Calculations on Al2 Bi1 P1 Te4 [P2/m] with r2SCAN yield a conventional cell volume of 214.7 Å³ and a number of formula units Z of 1.

With PBE+U, we obtain for Cr3 Hf1 Na2 O8 [R-3m] a unit cell volume (hexagonal axes, Z = 3) of 509.9 Å³ and a volume per atom of 12.14 Å³.

With PET-OMat-S (machine-learned potential), we obtain for Mn2Fe4CoNiPd4 [Pmm2] a unit-cell volume (Z = 1) of 160.6 Å³ and a volume per atom of 13.38 Å³.

With PBEsol, we obtain for AgGa3As2Te2 [P-4m2] a cell volume (8 atoms) of 209.2 Å³.

With WC, we obtain for Cu2 S1 Se1 [P-6m2] a cell volume V of 221.0 Å³ and a number of formula units Z of 3.

With MACE-MPA-0 (machine-learned potential), we obtain for Ba1 Cs2 O4 Pt1 [I-4m2] a cell volume of 346.4 Å³, a number of formula units Z of 2 and a volume per atom of 21.65 Å³.

With PBEsol, we obtain for P1 Pt1 Tb1 [P-6m2] a unit cell volume (Z = 1) of 55.44 Å³.

With PW91, we obtain for Al1 O4 Sc1 Zn1 [R3m] a unit-cell volume (hexagonal axes) of 233.5 Å³, a number of formula units Z of 3 and a volume per atom of 11.12 Å³.

Calculations on Cd1 Sb2 [Pna2_1] with r2SCAN yield a volume of the unit cell (12 atoms) of 432.1 Å³ and a volume per atom of 36.01 Å³.

Calculations on Al1 In1 Ti1 Zr1 [P4mm] with r2SCAN yield a conventional cell volume of 76.12 Å³ and a number of atoms in the cell of 4.

Calculations on IrAg2CuAl2 [P-4m2] with MACE-MPA-0 (machine-learned potential) yield a conventional cell volume (Z = 1) of 109.5 Å³.

With PBE, we obtain for B2 CoGa a conventional cell volume (2 atoms) of 23.97 Å³ and a volume per atom of 11.99 Å³.

With PBEsol, we obtain for Nb3 Ta1 [P2/m] a unit cell volume of 70.29 Å³, a number of formula units Z of 1 and a volume per atom of 17.57 Å³.

Calculations on calcite-type GaBO3 [R-3c] with HSE06 yield a unit cell volume (hexagonal axes, Z = 6) of 258.0 Å³.

With AM05, we obtain for Ga2AlN3 [I-4m2] a unit cell volume of 133.9 Å³ and a number of formula units Z of 2.

Calculations on Cd1 H6 Ru1 Sr1 [R3m] with OFR2 yield a unit cell volume (hexagonal axes) of 293.0 Å³ and a number of atoms in the cell of 27.

With LDA, we obtain for Co1 Cu2 Sc1 [P4/mmm] a cell volume of 49.15 Å³ and a number of atoms in the cell of 4.

Calculations on β-SrBr2 [Fm-3m] with PBE yield a volume of the unit cell of 413.5 Å³, a number of formula units Z of 4 and a volume per atom of 34.46 Å³.

Calculations on Al1 B2 Cr2 [Cmmm] with r2SCAN yield a unit-cell volume (10 atoms) of 93.90 Å³.

Calculations on Ag1 Pd1 Zr4 [Cmmm] with optPBE-vdW yield a volume of the unit cell (Z = 2) of 251.4 Å³.

With r2SCAN, we obtain for Sr2RhO5 [Pnma] a conventional cell volume (32 atoms) of 426.2 Å³.

Calculations on LiBaHoS3 [Cmcm] with r2SCAN yield a unit cell volume of 563.3 Å³ and a number of formula units Z of 4.

With EAM (force field), we obtain for Co2 Ta1 [Fd-3m] a unit cell volume (24 atoms) of 312.6 Å³.

With r²SCAN+rVV10, we obtain for cubic BaPbO3 [Pm-3m] a unit-cell volume of 79.27 Å³, a number of formula units Z of 1 and a volume per atom of 15.85 Å³.

With BLYP, we obtain for Au2 Ho1 [I4/mmm] a cell volume of 134.2 Å³ and a number of atoms in the cell of 6.

Calculations on Al1 Hf1 Pd5 [P4/mmm] with r2SCAN yield a cell volume (7 atoms) of 111.2 Å³ and a volume per atom of 15.89 Å³.

With r²SCAN+rVV10, we obtain for O3 Pb1 V1 [P4/mmm] a volume of the unit cell (5 atoms) of 57.12 Å³.

With MS1, we obtain for Hf1 O1 Pb2 S3 [Immm] a cell volume of 311.1 Å³, a number of formula units Z of 2 and a volume per atom of 22.22 Å³.

Calculations on Ag1 Lu1 Te2 [R-3m] with PET-OMAD-S+D3(BJ) (machine-learned potential) yield a unit cell volume (hexagonal axes) of 306.9 Å³, a number of atoms in the cell of 12 and a volume per atom of 25.58 Å³.

Calculations on Hf2 Se6 Ti1 [C2/m] with r²SCAN+D3(BJ) yield a unit cell volume of 433.3 Å³, a number of atoms in the cell of 18 and a volume per atom of 24.07 Å³.

With PBE, we obtain for N8 Si1 Zr5 [R-3m] a cell volume (hexagonal axes, 42 atoms) of 540.8 Å³.

Calculations on KCu3Te2 [C2/m] with r²SCAN+rVV10 yield a cell volume of 546.0 Å³ and a number of formula units Z of 4.